DFT results

Formula, Space group, Functional, States at the Fermi level [per eV per atom]
orthorhombic Ca₂IrPtZn, Imm2, r2SCAN, 0.29
tetragonal Zr₂VPd₉, P4/mmm, r2SCAN, 0.25
monoclinic Sr₂PdCu₂, C2/m, r2SCAN, 0.41
hexagonal Nb₄InC₂N, P6̄m2, r2SCAN, 0.38